Calculated properties

1. cubic MnRu2Bi intermetallic (space group Fm-3m): WC DOS within ~0.2 eV of E_F 0.759 states/eV per atom, average v_F 2.679 10⁵ m/s, spin polarisation near the Fermi level 92.68 %, max. atomic spin moment m_s 3.507 Bohr magnetons
2. trigonal FeTiSbO6 (space group P-31c): r²SCAN+U energy above the convex hull 109 meV/atom, calculated density 5.47 g/cm3, formation energy E_f calculated with spin–orbit coupling (SOC) -2.116 eV per atom
3. CaP2O6 (space group P21/c), (011) surface, ending in O over O (out of CaO), Ca, Ca (out of CaO), PO3, 2 O, P and 3 O, from the bulk band edges: HSE06 hybrid DFT CBM depth below vacuum 1.2 eV
4. calcite-type ZnCO3, interstitial Li atom: r²SCAN with HSE06 band edges (remark: further charges may be stable) zero-phonon energy for hole capture at a centre of charge 0 4.48 eV, E_rel (h⁺ capture at q = 0) 2.16 eV, average phonon energy for hole capture in charge state 0 93 meV, S (Huang–Rhys, lower bound) for h⁺ capture at q = 0 23.1, classical barrier for nonradiative hole capture in charge state 0 0.63 eV, emission peak energy for radiative hole capture in charge state 0 2.33 eV
5. monoclinic yttrium chromium oxide (Y2CrO6) (space group C2/c): r2SCAN meta-GGA G 36.9 GPa, E-modulus 101 GPa, ν 0.37, calculated density 4.90 g/cm3, bulk modulus B 126 GPa, universal anisotropy factor A_U 2.5
6. HfO2 with a largely disordered BeNb metal gate, with 4.5 interfacial O atoms per nm²: r²SCAN with HSE06 band edges (remark: a learned potential made the glass; doubtful) Schottky barrier to the valence band 4.019 eV
7. tetragonal Zr6MnCu intermetallic (space group I4/mmm): r2SCAN meta-GGA mean atomic spin moment of manganese including its induced spin density 2.25 Bohr magnetons
8. BaZnTe2O7 (space group Ama2), Zn vacancy: HSE06 hybrid DFT (-/2-) double acceptor level above the valence band 0.69 eV, (-/2-) double acceptor level below the conduction band 2.88 eV
9. monoclinic silver copper fluoride (Ag6CuF8) (space group C2/m): r2SCAN meta-GGA ΔH_f -1.3 eV per atom
10. cubic Laves phase LaRh2, substitutional Pt on the Rh site, 1 in 16: rev-vdW-DF2 (remark: doubtful) DOS within ~0.4 eV of E_F 0.628 states/eV per atom
11. CrVO4-type InPO4 (space group Cmcm): r2SCAN meta-GGA frequency of the most intense Raman mode 242 cm^-1, integrated intensity of the strongest Raman line as a percentage of the total 29, absolute Raman efficiency of the dominant peak 51 ×10⁻⁹ per cm per sr, summed Raman efficiency ΣS_i (all peaks) 180 ×10⁻⁹ per cm per sr, mean ε_∞ 3.04
12. amorphous In–Ge–Te (17 at.% In, 40 at.% Ge and 43 at.% Te): r²SCAN+rVV10 (remark: a learned potential made the glass; its conductivities tend to be high) κ_min (Cahill-Pohl, 300 K) 0.34 W/(m K), Cahill-Pohl lower limit to the thermal conductivity at high T 0.35 W/(m K), longitudinal acoustic velocity 2.86 km/s, transverse sound velocity 1.58 km/s
13. tetragonal thallium mercury chloride (Tl3Hg2Cl7) (space group I4/mmm): HSE06 hybrid DFT calculated minimum direct band gap 2.42 eV, calculated E_gap with SO coupling 1.55 eV, calculated SOC-corrected minimum direct gap 2.40 eV
14. rhombohedral barium calcium germanide (BaCa3Ge8) (space group R32), -3% uniaxial strain along [0001]: DFT (PBEsol) cell volume per atom 24 Å^3/atom
15. triclinic chromium vanadium iodide (CrVI4) (space group P-1): r²SCAN+U+rVV10 electric field gradient V_zz at Cr -6.65 ×10²¹ V/m², electric field gradient asymmetry η at the chromium nucleus 0.45, magnitude of C_Q(Cr) 24.1 MHz, highest ν_NQR(Cr) 12.5 MHz, electric field gradient V_zz at V 1.03 ×10²¹ V/m², electric field gradient asymmetry η at the vanadium nucleus 0.67
16. orthorhombic Co3PdNi intermetallic (space group Cmcm), (001) slab, 8.1 Å film: r2SCAN meta-GGA work function 4.8 eV
17. rhombohedral ScZr3Ni8 intermetallic (space group R3m): r2SCAN meta-GGA average Bader volume per Sc atom 10.4 Å^3, average Bader volume per Zr atom 13.9 Å^3, average Bader volume per Ni atom 14.0 Å^3
18. amorphous In47Sn30Zr23 oxide: r²SCAN+rVV10 (remark: a learned potential made the glass; this method failed its lab check; its conductivities tend to be low) Allen-Feldman thermal conductivity at 300 K 0.874 W/(m K), thermal diffusivity (300 K) 0.348 mm²/s
19. tetragonal holmium nickel arsenide (HoNi4As2) (space group P4_2/mnm): r2SCAN meta-GGA barycentre of the filled part of the As 4p band referenced to the Fermi energy -4.84 eV
20. tetragonal calcium platinum phosphide (CaPt3P) (space group P4/nmm): PBEsol + spin-orbit coupling critical temperature for superconductivity with Coulomb parameter μ* = 0.10 5.6 K, critical temperature for superconductivity with Coulomb parameter μ* = 0.16 3.4 K
21. CaZn6Ge2 (space group P4/mmm): r2SCAN meta-GGA ρλ along the worst axis 16.0 ×10⁻¹⁶ Ω m²
22. Zn2SiO4 (space group I-42d), interstitial Zn: r²SCAN with HSE06 band edges (remark: further charges may be stable) emission FWHM at 300 K for hole capture in charge state +1 0.68 eV
23. hexagonal ThPtAl intermetallic (space group P-62m): r2SCAN meta-GGA CIELAB lightness 79, colour parameter a* 0.00, CIELAB b* 5, C* (CIELAB color) 5
24. LaYRu (space group P-62m): r2SCAN meta-GGA electric field gradient V_zz at La -5.83 ×10²¹ V/m², electric field gradient asymmetry η at the lanthanum nucleus 0.93, magnitude of C_Q(La) 29.0 MHz, highest ν_NQR(La) 5.65 MHz, electric field gradient V_zz at Y -2.05 ×10²¹ V/m², electric field gradient asymmetry η at the yttrium nucleus 0.67
25. Ga4Si3P3N13 (space group P-43n): r2SCAN meta-GGA magnetization M 0.0 μ_B/atom
26. P6/mmm LaGa2(10-12) on Fd-3m Ge(100): r²SCAN+rVV10 (remark: this method failed a lab check: work of separation) ideal work of separation 2.21 J/m^2
27. ZrAsO4 (space group Cm): r2SCAN meta-GGA effective mass of electrons 1.20 m_0
28. tetragonal ScTi2Co3 intermetallic (space group P4/mmm): r2SCAN meta-GGA d ln μ/d ln V of the magnetic moment μ 1.81, bulk modulus B 141 GPa
29. tetragonal rubidium barium bismuth antimonide (Rb2Ba2BiSb) (space group P-4m2): r2SCAN meta-GGA lowest q = 0 optical phonon frequency ν_opt (minus sign if imaginary) 25.18 cm^-1
30. orthorhombic indium aluminum selenide (InAlSe3) (space group Cmc2_1), at 300 K: r²SCAN+rVV10 phononic part of the thermal conductivity 2.9 W/(m K), isotopically pure lattice thermal conductivity 3.0 W/(m K), κ_L at 100 nm grain size 1.8 W/(m K), lattice thermal diffusivity 2.0 mm²/s, volumetric heat capacity at constant volume 1.50 MJ/(m³ K), heat-capacity-weighted mean anharmonic linewidth relative to frequency (%) 2.1
31. NiAs-type ScTe (space group P6_3/mmc), -1% uniaxial strain along [1-100]: r2SCAN meta-GGA cell volume per atom 26 Å^3/atom
32. rhombohedral mercury manganese chloride (HgMnCl6) (space group R-3m): HSE06 hybrid DFT magnitude of the largest Mn magnetic moment within atomic spheres 3.22 Bohr magnetons